RaSbO2At in Cmcm; r2SCAN with spin–orbit coupling; valence-band spin splitting: 0.00 meV; valence-band linear Rashba/Dresselhaus spin-splitting coefficient: 0.00 eV Å; energy separation of the spin-split conduction bands: 0.00 meV; spin-splitting strength α in the conduction band: 0.00 eV Å
(1 1 1)-oriented LiMgAuSn surface in F4̄3m, cubic, a half-occupied layer of Li termination above Mg; r2SCAN; work function Φ: 3.35 eV
AgZn₂F₆ in C2/m, monoclinic; r2SCAN; electron effective mass m*: 4.40 m_e
aluminogermanate sodalite Li₄Al₃Ge₃O₁₂I; r2SCAN; C11: 83.6 GPa; C12: 44.1 GPa; C44: 40.1 GPa
RaFe₂(PO₄)₂ in P2₁/c, monoclinic; r2SCAN+U; E_form: -2.48 eV atom⁻¹
K3AuO in Pm-3m, electrons; r2SCAN with spin–orbit coupling (remark: The undoped crystal's own electrons and holes change the coefficient by 10 μV/K or more up to 10¹⁸ per cm³ at 600 K and up to 10¹⁹ at 900 K, and the second set's often at heavier doping and lower temperature too. Those values hang on the gap, and on giving electrons and holes the same relaxation time. r2SCAN usually makes a gap too narrow. HSE06 gives these bands a gap of 1.39 eV); thermoelectric power at 600 K and a carrier density of 1e+18 cm⁻³: -465 μV/K; thermoelectric power at 600 K and a carrier density of 1e+19 cm⁻³: -374 μV/K; thermoelectric power at 600 K and a carrier density of 1e+20 cm⁻³: -191 μV/K; thermoelectric power at 600 K and a carrier density of 1e+21 cm⁻³: -64 μV/K
CCTO (calcium copper titanium oxide); r2SCAN; n(Cu 3d) per atom summed over filled states: 9.2; copper 3d band centre (filled states only, valence band top at zero): -2.12 eV; n(Ti 3d) per atom summed over filled states: 1.9; titanium 3d band centre (filled states only, valence band top at zero): -4.02 eV; n(O 2p) per atom summed over filled states: 5.0; oxygen 2p band centre (filled states only, valence band top at zero): -3.31 eV
La(CN₂)Cl in P2₁/m, monoclinic, point defect Nᵢ, μi fixed by the host's decomposition phases; r2SCAN with HSE06 band edges (remark: further charges may be stable); ΔHf (EF = E_VBM + Eg/2): 4.59 eV
VMnPd4 in Pmmm; r2SCAN; magnitude of e²qQ/h at the Mn site: 19.4 MHz; highest-frequency Mn NQR line: 5.49 MHz
La3NiSn in P63/mmc; r2SCAN; V/N: 28.6 Å3/atom
Tl₃At₂Br in Immm, orthorhombic; r2SCAN shifted to the HSE06 gap with spin–orbit coupling; theoretical blueshift of the absorption onset from the bandgap: 0.03 eV; direct optical absorption onset E_onset at 10 μm⁻¹: 2.23 eV; α_dir(589 nm): 7.5 per μm; η_max of an ideal 0.5 μm thick solar cell (direct transitions only): 28.9 %
Cu₂ZnSiS₂Te₂ in C2, monoclinic, under biaxial strain of -0.75% in the (001) plane; r2SCAN; V/N: 21.7 Å3/atom
Sc₂VAsO₈ in I4̄m2, tetragonal; HSE06; V/N: 11.7 Å3/atom
AgCoO₂ (silver cobaltite) in P6₃/mmc, hexagonal; r2SCAN+U; mean phonon frequency ⟨ω⟩ for Ag atoms: 141 1/cm; mean phonon frequency ⟨ω⟩ for Co atoms: 352 1/cm; mean phonon frequency ⟨ω⟩ for O atoms: 533 1/cm
AlCrS₃ in Cmc2₁, orthorhombic; r2SCAN+rVV10 (remark: without LO-TO splitting); highest-frequency Γ mode without LO–TO splitting: 508 1/cm
Sr₃Ca₃GeO₈ in C2/m, monoclinic; rigid-ion Morse (force field); V/N: 15.4 Å3/atom